DFT results

r²SCAN run on orthorhombic BeCd3O4 (Pmn21, #31) finished: spontaneous polarisation = 79.1 μC/cm², switching barrier upper bound = 127 meV/atom, polar well depth upper bound = 127 meV/atom, ideal switching field upper bound = 31.0 MV/cm, non-polar reference's energy above the crystal = 127 meV/atom